DFT results

Within r2SCAN+SOC, CaPbC$_{4}$N$_{4}$S$_{4}$ (space group C2) is found to have a unit cell volume (Z = 2) of 508.9 Å³.
MoSe3 (space group Imma) was studied in DFT (r2SCAN), where its conventional cell volume equals 367.1 Å³ and its number of formula units Z equals 4.
GaAl2As3 (space group P3m1) was studied in PBE+D3(BJ), where its volume of the unit cell equals 137.6 Å³ and its number of atoms in the cell equals 6.
Within PBE+D3, In2NP (space group P3m1) is found to have a volume of the conventional unit cell (4 atoms) of 83.19 Å³.
SiO2 (space group I-4) was studied in BKS (force field) (remark: doubtful), where its unit cell volume equals 370.3 Å³, its number of formula units Z equals 8 and its volume per atom equals 15.43 Å³.
Within DFT-LDA, Zn2SSe (space group P-4m2) is found to have a conventional cell volume (4 atoms) of 80.88 Å³.
KNa2Li(SO4)2 (space group P3) was studied in DFT (r2SCAN), where its cell volume equals 175.1 Å³, its number of atoms in the cell equals 14 and its volume per atom equals 12.51 Å³.
Within DFT (r2SCAN), wurtzite-derived Mg$_{2}$SbN$_{3}$ (space group Cmc2$_{1}$) is found to have a unit cell volume of 324.0 Å³, a number of formula units Z of 4 and a volume per atom of 13.50 Å³.